crystal & symmetry & case & functional & remark & result \\
\hline
MgPdIn$_{4}$ & Cmcm, orthorhombic & - & DFT (r2SCAN) & - & reflectance (450 nm) 77 %; reflectance (550 nm) 77 %; reflectance (633 nm) 75 %; reflectance (650 nm) 75 % \\
magnesium hafnate (MgHfO$_{3}$) & R$\bar{3}$, rhombohedral & on the lattice of CdHfO3 & r2SCAN+D3(BJ) & - & lowest optical phonon at the zone centre (negative if imaginary) 97.96 cm⁻¹; mean electronic relative permittivity 3.667; long-wavelength refractive index (mean over directions) 1.915; birefringence (extraordinary less ordinary index) -0.132 \\
Ir$_{4}$ZnAl$_{3}$ & R$\bar{3}$m, rhombohedral & - & DFT (r2SCAN) & - & reflectance (450 nm) 41 %; reflectance (550 nm) 45 %; reflectance (633 nm) 47 %; reflectance (650 nm) 48 % \\
Mg$_{2}$IrZn$_{3}$ & R$\bar{3}$m, rhombohedral & - & DFT (r2SCAN) & - & resistivity times mean free path along worst axis 16.6 ×10⁻¹⁶ Ω m² \\
CaGaTeO$_{6}$ & P$\bar{3}$1c, trigonal & - & DFT (r2SCAN) & - & resistivity times mean free path along worst axis 72.8 ×10⁻¹⁶ Ω m²; spin polarisation of current -100 % \\
Ni$_{4}$BiSb$_{12}$ & Im$\bar{3}$, cubic & - & DFT (r2SCAN) & - & interband ε2 (0.5 eV) 130; interband ε2 (0.75 eV) 61; interband ε2 (1 eV) 38; interband ε2 (1.25 eV) 32; interband ε2 (1.5 eV) 35; interband ε2 (2 eV) 28 \\
indium gallium zinc oxide (InGaZnO$_{4}$) & P2/m, monoclinic & $\mathrm{N_{O}}$-$\mathrm{V_{Zn}}$, an ordered alloy & hybrid DFT (HSE06) & N_O–v_Zn can rearrange into a lower defect & binding energy (positive if they attract) (N_O(0) + v_Zn(-2) → N_O–v_Zn(-2)) 0.14 eV \\
La$_{2}$GaSi$_{2}$ & Immm, orthorhombic & - & DFT (r2SCAN) & - & absorption of a small sphere in water (400 to 700 nm) 13 μm²/μm³; absorption of a small sphere in water (700 to 1350 nm) 4.5 μm²/μm³ \\
Pd$_{3}$Pt$_{2}$In & P2$_{1}$/m, monoclinic & - & DFT (r2SCAN) & - & formation energy -0.32 eV per atom \\
film of VH$_{2}$(110) on ZnAl$_{2}$Te$_{4}$(001) & - & - & r2SCAN+rVV10 & this method failed a lab check: work of separation & work of separation 1.27 J/m² \\
Tl$_{2}$TaBr$_{2}$Cl$_{4}$ & C2/m, monoclinic & - & hybrid DFT (HSE06) & - & theoretical band gap 1.18 eV \\
SrLa$_{4}$O$_{7}$ & C2/m, monoclinic & - & hybrid DFT (HSE06) & - & theoretical band gap 4.19 eV \\
Au$_{3}$ScO$_{6}$ & P$\bar{1}$, triclinic & at 300 K & DFT (r2SCAN) & - & cubic forces at classical thermal displacements percent of harmonic 14; four phonon percent of heat carrying phonons scattering 12; tunnelling percent of conductivity 2 \\
Na$_{5}$SnP$_{3}$ & P2$_{1}$/c, monoclinic & at 300 K & DFT (r2SCAN) & - & frequency below which heat is carried (50%) 37 cm-1; frequency below which heat is carried (90%) 156 cm-1 \\
ScTa2Ga4 & I4/mmm & -0.75% biaxial strain in the (001) plane & DFT (PBEsol) & - & density of states within about 0.2 eV of the Fermi level 0.383 states/eV per atom; energy relative to the unstrained cell 1.819 meV/atom; mean in-plane stress, positive in tension -2.254 GPa \\
chromous oxide (CrO) & Cccm, orthorhombic & (221) slab, outermost layer half a plane of Cr, subsurface O & r2SCAN+U & - & theoretical gap at face 1.54 eV \\
MgZrN$_{2}$ & P3m1, trigonal & temperature: 300 & DFT (r2SCAN) & - & lattice thermal conductivity in its best direction at 300 K by the Boltzmann equation in r2SCAN 25.07 W/(m K); mean lattice thermal conductivity with one isotope of each element at 300 K by the Boltzmann equation in r2SCAN 23.31 W/(m K); share of the heat-carrying phonons' scattering that is by four-phonon collisions in r2SCAN at 300 K 5 %; free path beyond which half of the heat is carried at 300 K by the Boltzmann equation in r2SCAN 66.2 nm; lattice thermal conductivity along a at 300 K by the Boltzmann equation in r2SCAN 25.07 W/(m K); lattice thermal conductivity along b at 300 K by the Boltzmann equation in r2SCAN 25.07 W/(m K) \\
Ti2IrTe6 & C2/m & - & r2SCAN+rVV10 & - & mean interband ε2 from 800 to 2500 nm 12 \\
Be2C & Fm-3m & B on C's site, in the growth that favours it most & r2SCAN with HSE06 band edges & - & formation energy with Fermi level at valence band top (charge 0) 1.59 eV; formation energy with Fermi level at valence band top (charge -1) 1.64 eV \\
NaLiCuF$_{4}$ & Imma, orthorhombic & - & hybrid DFT (HSE06) & - & sizes of the largest moments within atomic spheres (Cu) 0.82 μB \\
CoIr & I4$_{1}$/amd, tetragonal & - & DFT (r2SCAN) & - & states at the Fermi level per eV per atom of its element (Co 3d) 1.05; states at the Fermi level per eV per atom of its element (Ir 5d) 0.74 \\
film of HfIr$_{3}$(110) on Cu$_{2}$GeSe$_{3}$(010) & - & - & r2SCAN+rVV10 & this method failed a lab check: work of separation & work of separation 3.02 J/m² \\
Hg$_{3}$O$_{2}$Cl$_{2}$ & P2$_{1}$/c, monoclinic & - & DFT (r2SCAN) & - & electron Frohlich coupling 1.41; electron polaron binding 37 meV; electron polaron mass 0.37 m_e; mean longitudinal polar phonon 26 meV \\
La$_{3}$MnFeS$_{7}$ & P6$_{3}$, hexagonal & - & hybrid DFT (HSE06) & - & theoretical least direct gap 2.33 eV \\
tetragonal tungsten silicide & - & at 300 K & DFT (r2SCAN) & - & cubic forces at classical thermal displacements percent of harmonic 11; four phonon percent of heat carrying phonons scattering 3; tunnelling percent of conductivity 0.00 \\
Sr$_{2}$PuHfO$_{6}$ & C2/m, monoclinic & - & r2SCAN+U & - & energy above hull 40 meV/atom; density 7.81 g/cm³ \\
Sr2NiMoO6 & I4/m & - & PBEsol+DMFT at 600 K & - & magnetic ions' share of the states at the poorer edge of the gap by DMFT, taken as 0 if there is no gap or a wide band sets it 1 % \\
CeCoGeH & P4/nmm & -2.4% biaxial strain in the (110) plane & r2SCAN-L & - & theoretical band gap 0.00 eV \\
Cs$_{2}$CaClI$_{3}$ & Immm, orthorhombic & - & PET-OMat-S (machine-learned potential) & - & formation energy -1.90 eV per atom \\
RbAgBe2F6 & C2/c & - & DFT (r2SCAN) & - & distance to the next valence band 0.00 eV \\
amorphous 34.2La$_{2}$O$_{3}$·56.4ZrO$_{2}$·9.4GeO$_{2}$ & - & - & r2SCAN+rVV10 & a learned potential made the glass & electronic dielectric constant 4.25; static dielectric constant 24.1 \\
Sr$_{4}$CrMoO$_{8}$ & C2/m, monoclinic & at 300 K & r2SCAN+U & - & frequency below which heat is carried in 100 nm grains (50%) 92 cm-1; frequency below which heat is carried in 100 nm grains (90%) 379 cm-1 \\